Computed values

hexagonal GaNaSiO₄ [P6₃] by r2SCAN → theoretical E_g of the non-polar reference phase 3.90 eV